* Au₃PSSe₃ [No. 8]: HSE06 (remark: doubtful: it relaxed to a cell whose proportions differ from the given one's by over 8%) unit cell volume 389.9 Å³, number of formula units Z 2
* RhAg2Zn3 [P4/mmm]: PET-OMAD-S (machine-learned potential) unit cell volume 86.84 Å³, number of atoms in the cell 6, volume per atom 14.47 Å³
* Mg₂HgZnS₄ [No. 121]: r2SCAN unit cell volume 361.2 Å³, number of atoms in the cell 16, volume per atom 22.58 Å³
* Cs₂PdH₂ [No. 139]: PET-OMat-S (machine-learned potential) unit cell volume 282.5 Å³, number of atoms in the cell 10
* Lu₂ScIn₉ [No. 164]: PET-MAD-S 1.6 (machine-learned potential) unit cell volume (Z = 1) 278.0 Å³, volume per atom 23.17 Å³
* MgSbSe₂I [No. 12]: HSE06 unit cell volume 566.5 Å³, number of atoms in the cell 20
* Co₅Ni₃Pd₂ [No. 38]: SevenNet-0 (machine-learned potential) unit cell volume (Z = 2) 237.4 Å³
* Gd₃Al₅O₁₂ [No. 230]: r2SCAN unit cell volume 1774 Å³, number of atoms in the cell 160
* K₂Al₂Sb₂O₇ [No. 166]: PBEsol unit cell volume (hexagonal axes, Z = 3) 698.9 Å³
* Sn₃ZnSe₄ [No. 166]: r2SCAN unit cell volume (hexagonal axes) 601.4 Å³, number of formula units Z 3
* Ag2WSe4 [I-42m]: vdW-DF-cx unit cell volume 362.5 Å³, number of formula units Z 2, volume per atom 25.89 Å³
* Na₂LiRh₃S₆ [No. 148]: HSE12s unit cell volume (hexagonal axes) 612.5 Å³, number of formula units Z 3